First-principles data

r²SCAN+rVV10 gives amorphous C50H31Si19 at 1.668 g/cm³ (remark: a learned potential made the glass) a harmonic heat capacity (500 K) of 1.34 J/(g K) and a harmonic heat capacity (600 K) of 1.48 J/(g K).
r²SCAN+rVV10 gives K4La3US8 in R-3m a theoretical band gap of 0.4 eV.
r2SCAN gives Pd8SnBi2 in Immm a states at the Fermi level of 0.40 per eV per atom.
r2SCAN predicts that Nb2Co3Ir3 in Pmmm has a resistivity times mean free path along worst axis of 24.3 ×10⁻¹⁶ Ω m².